First-principles data

compound  symmetry  system  method  remark  result
wurtzite GaN  -  Cl interstitial defect (Cl_i), under the most favorable growth conditions for the defect  r2SCAN with HSE06 band edges  further charges may be stable  formation energy with the Fermi level at midgap 7.72 eV
LuMgNO  P4/mmm, #123  biaxially strained by +3% in the (110) plane  DFT (PBEsol)  -  lowest zone-centre optic mode frequency (negative when imaginary) 33.00 cm⁻¹
Fm-3m K2Te(110) on Immm LiC(101)  -  -  r2SCAN+rVV10  -  interfacial work of separation 0.30 J m-2; minimum interfacial distance 2.97 Å; interface dipole potential 0.26 eV
ScPd14Ga  P4/mmm, #123  -  r2SCAN meta-GGA  -  reflectance (λ = 450 nm) 59 %; reflectance (λ = 550 nm) 60 %; reflectance (λ = 633 nm) 65 %; reflectance (λ = 650 nm) 66 %
Mn6AlGe  P4/mmm  -  r2SCAN with spin–orbit coupling  -  magnetocrystalline anisotropy constant -0.57 MJ/m³; magnetocrystalline anisotropy energy -0.064 meV per magnetic atom
Ti3Co2Cu  P-3m1  -  DFT-LDA  -  total magnetic moment per atom 0.00 μ_B/atom
YbMnO3  P63cm, #185  -  r2SCAN+U shifted to the HSE06 gap  -  n(0) 2.11; clamped-ion dielectric permittivity ε(∞) 4.45; refractive index at 589 nm 2.21; zero-frequency electronic birefringence Δn(0) 0.105; birefringence value (Δn) at λ = 589 nm 0.094; direct-transition absorption onset at α = 1 × 10⁴ cm⁻¹ 2.65 eV
Mg3Ag4Ge  I4/mmm, #139  -  r2SCAN meta-GGA  -  ⟨q_Bader⟩(Mg) 1.57 e; ⟨q_Bader⟩(Ag) -1.05 e; ⟨q_Bader⟩(Ge) -0.50 e